{"formula": "LaPdPtGa", "sg": "P-3m1", "xc": "r2SCAN meta-GGA", "computed band gap [eV]": 0.00}
{"formula": "Mn2GaN", "sg": "P63/mmc", "xc": "r2SCAN meta-GGA", "distance between the nearest manganese and nitrogen atoms [Å]": 2.04, "distance between the nearest manganese and gallium atoms [Å]": 2.69}
{"formula": "Zr3Ru2IrGa3", "sg": "P-62m, no. 189", "xc": "r2SCAN meta-GGA", "colour parameter L*": 76, "CIELAB a*": -3, "CIE 1976 b* coordinate": -5, "CIELAB chroma C*": 6}
{"formula": "GdRu4Sn4Sb2", "sg": "I-42m", "xc": "r2SCAN meta-GGA", "B_0 [GPa]": 132}
{"formula": "Rb3BAs2", "sg": "C2/c, no. 15", "case": "T = 300 K", "xc": "r²SCAN+rVV10", "cubic force at classical thermal amplitudes (% of harmonic)": 24, "% of heat-carrying phonon scattering from 4ph processes": 18, "percent of lattice heat conduction due to interband phonon tunneling": 23}
{"formula": "low-temperature clinopyroxene LiCrSi2O6", "xc": "r²SCAN+U", "computed band gap [eV]": 3.71}
{"formula": "Mg6Se5S", "sg": "C2/m, no. 12", "case": "substitutional vanadium impurity at the Mg site, lattice site 4i, frac. coords [0.26, 0, 0.75]", "xc": "HSE06 hybrid DFT", "donor level (+1/0) above E_v [eV]": 0.84, "donor level (+1/0) below E_c [eV]": 1.94}
{"formula": "LiGdMgSiO4F2", "sg": "I41/acd", "xc": "HSE06 hybrid DFT", "mean atomic volume [Å^3/atom]": 11.2}